Computed values

We ran HSE06 on C2Hf3ScTe2 [P-3m1] (17% unlike-species pairs, P-3m1 ordering) (remark: doubtful: it includes the strain energy of another functional's geometry) and found that its energy per atom referenced to the P3m1 atomic arrangement is -0.318 meV atom⁻¹.